Simulation summary

MnCsI<sub>2</sub>Cl [P4/mmm, No. 123] by HSE06 => calculated smallest valence-to-conduction band separation at the same k-point 3.24 eV, calculated energy gap including spin-orbit interaction 3.08 eV
NaNdGa4Se8 [Fddd] by HSE06 (remark: 4f levels left out) => calculated smallest valence-to-conduction band separation at the same k-point 2.39 eV
PdO<sub>2</sub> [Pnnm, No. 58] by HSE06 => calculated smallest valence-to-conduction band separation at the same k-point 1.87 eV, calculated energy gap including spin-orbit interaction 1.41 eV
NaCuOsO5 [C2/c] by HSE06 => calculated smallest valence-to-conduction band separation at the same k-point 0.44 eV, calculated energy gap including spin-orbit interaction 0.23 eV, calculated direct band gap with SOC 0.23 eV
Cr<sub>3</sub>Sr<sub>4</sub>O<sub>9</sub> [P1, No. 1] by HSE06 => calculated smallest valence-to-conduction band separation at the same k-point 2.37 eV
Cs2AgAl3F12 [R-3m] by HSE06 => calculated smallest valence-to-conduction band separation at the same k-point 5.81 eV, calculated energy gap including spin-orbit interaction 5.72 eV
ScCu<sub>2</sub>LuO<sub>2</sub>Se<sub>2</sub> [P4mm, No. 99] by r2SCAN => calculated smallest valence-to-conduction band separation at the same k-point 1.67 eV
AmNa<sub>3</sub>F<sub>8</sub> [I4/mmm, No. 139] by r2SCAN => calculated smallest valence-to-conduction band separation at the same k-point 0.78 eV, calculated energy gap including spin-orbit interaction 0.74 eV
Cd<sub>5</sub>Mg<sub>19</sub>Te<sub>23</sub> [Amm2, No. 38] by r²SCAN+rVV10 => calculated smallest valence-to-conduction band separation at the same k-point 1.88 eV
NbV3O6 [R3] by r²SCAN+U => calculated smallest valence-to-conduction band separation at the same k-point 0.47 eV
V<sub>2</sub>DyO<sub>4</sub> [I4<sub>1</sub>md, No. 109] by r²SCAN+U (remark: 4f levels left out) => calculated smallest valence-to-conduction band separation at the same k-point 0.76 eV
Zn<sub>3</sub>TeS<sub>2</sub> [Cc, No. 9] by HSE06 => calculated smallest valence-to-conduction band separation at the same k-point 2.58 eV, calculated energy gap including spin-orbit interaction 2.47 eV
K2MnInCl6 [P-1] by HSE06 => calculated smallest valence-to-conduction band separation at the same k-point 2.53 eV
UInHgBr<sub>6</sub> [P-31c, No. 163] by HSE06 => calculated smallest valence-to-conduction band separation at the same k-point 1.34 eV
Nb<sub>3</sub>Y<sub>11</sub>O<sub>24</sub> [P1, No. 1] by HSE06 => calculated smallest valence-to-conduction band separation at the same k-point 4.88 eV, calculated energy gap including spin-orbit interaction 4.81 eV
C5H18N2O21Se6V3 [P1] by r²SCAN+U+rVV10 => calculated smallest valence-to-conduction band separation at the same k-point 2.30 eV
RbK4Br5 [Immm] by HSE06 => calculated smallest valence-to-conduction band separation at the same k-point 5.63 eV, calculated energy gap including spin-orbit interaction 5.46 eV, calculated direct band gap with SOC 5.46 eV
IrAg<sub>3</sub>Br<sub>2</sub>F<sub>6</sub> [C2/m, No. 12] by r2SCAN => calculated smallest valence-to-conduction band separation at the same k-point 0.13 eV, calculated energy gap including spin-orbit interaction 0.00 eV
TlNa<sub>2</sub>Cl<sub>5</sub> [Cmcm, No. 63] by HSE06 => calculated smallest valence-to-conduction band separation at the same k-point 2.71 eV, calculated energy gap including spin-orbit interaction 2.65 eV, calculated direct band gap with SOC 2.71 eV
CdCsBrCl<sub>2</sub> [P4/mmm, No. 123] by r²SCAN+rVV10 => calculated smallest valence-to-conduction band separation at the same k-point 2.55 eV
CdGa4As4Se [R3m] by HSE06 => calculated smallest valence-to-conduction band separation at the same k-point 1.12 eV, calculated energy gap including spin-orbit interaction 1.00 eV, calculated direct band gap with SOC 1.00 eV
Ga<sub>2</sub>Se<sub>2</sub>S [Cc, No. 9] by HSE06 => calculated smallest valence-to-conduction band separation at the same k-point 2.01 eV, calculated energy gap including spin-orbit interaction 1.99 eV
Cm<sub>2</sub>MoN<sub>4</sub> [Fddd, No. 70] by HSE06 => calculated smallest valence-to-conduction band separation at the same k-point 1.87 eV, calculated energy gap including spin-orbit interaction 1.67 eV
SrCrF4 [I4/mcm] by HSE06 => calculated smallest valence-to-conduction band separation at the same k-point 4.99 eV
IrBa<sub>3</sub>NaO<sub>6</sub> [R-3c, No. 167] by HSE06 => calculated smallest valence-to-conduction band separation at the same k-point 1.49 eV
ZrDy<sub>2</sub>S<sub>5</sub> [Pnma, No. 62] by HSE06 (remark: 4f levels left out) => calculated smallest valence-to-conduction band separation at the same k-point 2.01 eV
CdHgTeS [R3m, No. 160] by GW (G₀W₀@HSE06) => calculated smallest valence-to-conduction band separation at the same k-point 0.50 eV, Z(VBM) 0.70, quasiparticle residue at the bottom of the conduction band 0.72
VCaSi<sub>4</sub>O<sub>10</sub> [P4/ncc, No. 130] by HSE06 => calculated smallest valence-to-conduction band separation at the same k-point 3.28 eV
Fr<sub>3</sub>Br<sub>2</sub>Cl [P-3m1, No. 164] by HSE06 => calculated smallest valence-to-conduction band separation at the same k-point 5.19 eV, calculated energy gap including spin-orbit interaction 4.86 eV, calculated direct band gap with SOC 4.97 eV
CeLaO<sub>2</sub>I<sub>2</sub> [P4mm, No. 99] by HSE06 => calculated smallest valence-to-conduction band separation at the same k-point 3.51 eV
KSbSe<sub>2</sub> [P-1, No. 2] by HSE06, corrected for spin-orbit coupling => calculated smallest valence-to-conduction band separation at the same k-point 1.91 eV
WTa<sub>2</sub>O<sub>8</sub> [Cmcm, No. 63] by HSE06 => calculated smallest valence-to-conduction band separation at the same k-point 3.20 eV, calculated energy gap including spin-orbit interaction 3.12 eV